First-principles data

r2SCAN+rVV10 run on Zn2SnSiN4 (space group Pna21) finished: unit cell volume (32 atoms) = 374.1 Å³
PBE run on Ru2CoPd (space group P4/mmm) finished: unit cell volume (Z = 1) = 53.52 Å³, volume per atom = 13.38 Å³
MACE-MPA-0 (machine-learned potential) run on AgSn2 (space group Fm-3m) finished: unit cell volume (12 atoms) = 318.3 Å³
r²SCAN run on Ba2NiAs2 (space group Pbam) finished: unit cell volume (Z = 4) = 601.8 Å³, volume per atom = 30.09 Å³
r²SCAN run on TlAgS (space group P63/mmc) finished: unit cell volume (6 atoms) = 146.5 Å³
PBE+D3(BJ) run on VReS4 (space group P-6m2) finished: unit cell volume (6 atoms) = 97.07 Å³
HSE06 run on Zr2TiNbGe2 (space group P-4m2) finished: unit cell volume = 109.1 Å³, number of formula units Z = 1
r2SCAN+rVV10 run on Sc2(SeO3)3 (space group P63/m) finished: unit cell volume = 424.2 Å³, number of atoms in the cell = 28, volume per atom = 15.15 Å³